DFT results

Cu2GeTe3 (Imm2) / WC / conventional cell volume (Z = 2) 320.6 Å³
Be(NO<sub>3</sub>)<sub>2</sub> (I-42d) / optB86b-vdW / unit cell volume (36 atoms) 751.3 Å³
Ba<sub>2</sub>ZnTe<sub>2</sub>F<sub>2</sub> (P-4m2) / DFT (PBEsol) / cell volume V (7 atoms) 180.7 Å³ / volume per atom 25.82 Å³
Hf<sub>6</sub>ZrTaN<sub>8</sub> (Fmm2) / MACE-MPA-0 (machine-learned potential) / volume of the conventional unit cell (Z = 4) 740.6 Å³
ordered Rb<sub>0.5</sub>K<sub>1.5</sub>S (P4mm) / r2SCAN meta-GGA / volume of the conventional unit cell 196.9 Å³ / number of atoms in the cell 6
CoIr<sub>3</sub> (P-6m2) / r2SCAN meta-GGA / unit cell volume (Z = 1) 54.24 Å³
MnSnP<sub>2</sub> (I-42d) / r2SCAN meta-GGA / volume of the unit cell (Z = 4) 374.9 Å³ / volume per atom 23.43 Å³
HfPdAgAl (P4<sub>2</sub>/mmc) / DFT (PBEsol) / unit cell volume 133.2 Å³ / number of formula units Z 2 / volume per atom 16.65 Å³
Sr<sub>3</sub>LaZrNb<sub>3</sub>O<sub>12</sub> (C2/c) / r2SCAN meta-GGA / cell volume V 1071 Å³ / number of formula units Z 4
V<sub>3</sub>Pd<sub>2</sub>Pt (P4/mmm) / MACE-MPA-0 (machine-learned potential) / unit cell volume 85.39 Å³ / number of atoms in the cell 6 / volume per atom 14.23 Å³
3R-CuInO<sub>2</sub> / HISS / volume of the conventional unit cell (hexagonal axes) 161.7 Å³ / number of atoms in the cell 12 / volume per atom 13.47 Å³
CePaN<sub>2</sub> (R-3m) / r2SCAN meta-GGA / unit cell volume (hexagonal axes) 189.6 Å³ / number of atoms in the cell 12
Y<sub>2</sub>Ni<sub>2</sub>Si (Immm) / r2SCAN meta-GGA / unit cell volume 177.7 Å³ / number of atoms in the cell 10
CsClF6 (R-3m) / r2SCAN meta-GGA / unit cell volume (hexagonal axes, 24 atoms) 421.2 Å³
LaHfNbN<sub>3</sub> (P2<sub>1</sub>/m) / r2SCAN meta-GGA / cell volume V (12 atoms) 159.1 Å³
Ru<sub>2</sub>Rh (C2/c) / r2SCAN meta-GGA / unit-cell volume (12 atoms) 163.2 Å³ / volume per atom 13.60 Å³
Y<sub>2</sub>Rh<sub>3</sub>Si (R-3m) / optB88-vdW / cell volume V (hexagonal axes, Z = 3) 315.7 Å³ / volume per atom 17.54 Å³
Na<sub>3</sub>H<sub>2</sub>F (I4/mmm) / r2SCAN meta-GGA / unit cell volume 156.9 Å³ / number of formula units Z 2
Y<sub>4</sub>AgZn (P4/mmm) / MACE-MPA-0 (machine-learned potential) / volume of the unit cell 162.7 Å³ / number of formula units Z 1
Mn<sub>6</sub>IrPd (P-6m2) / PW91 (remark: doubtful) / cell volume (8 atoms) 94.33 Å³ / volume per atom 11.79 Å³
Ga<sub>5</sub>As<sub>3</sub>Se<sub>3</sub> (Pmm2) / r2SCAN+rVV10 / conventional cell volume 260.0 Å³ / number of atoms in the cell 11 / volume per atom 23.64 Å³
HfIrSn (F-43m) / PET-OMat-S (machine-learned potential) / volume of the conventional unit cell (12 atoms) 257.9 Å³
K<sub>4</sub>CdP<sub>2</sub> (R-3m) / PET-OMat-S (machine-learned potential) / unit cell volume (hexagonal axes, Z = 3) 773.7 Å³
NaMoO<sub>3</sub> (Pm-3m) / PET-MAD-S 1.6 (machine-learned potential) / volume of the unit cell 57.71 Å³ / number of formula units Z 1
PdSiAs (P2<sub>1</sub>3) / r2SCAN meta-GGA / unit-cell volume 210.8 Å³ / number of formula units Z 4 / volume per atom 17.57 Å³
Ti<sub>3</sub>AuH<sub>3</sub> (Pm-3n) / r2SCAN meta-GGA / volume of the unit cell (Z = 2) 146.3 Å³ / volume per atom 10.45 Å³
Al<sub>2</sub>SnSi<sub>2</sub>O<sub>8</sub> (C2/c) / r2SCAN meta-GGA / volume of the conventional unit cell (Z = 8) 1442 Å³
HfPtSi (Pnma) / DFT (PBEsol) / unit cell volume (Z = 4) 189.0 Å³
hcp Mg (P63/mmc) / DFT (PBE) / cell volume 45.76 Å³ / number of atoms in the cell 2
Co<sub>3</sub>Pt<sub>3</sub>Fe<sub>2</sub> (R3m) / EAM (force field) / volume of the conventional unit cell (hexagonal axes) 305.7 Å³ / number of formula units Z 3
BaRuZnGe2 (I-4m2) / r2SCAN-L / unit cell volume (10 atoms) 220.4 Å³
Ni<sub>15</sub>O<sub>16</sub> (R-3m) / r2SCAN meta-GGA / unit cell volume (hexagonal axes, Z = 3) 851.0 Å³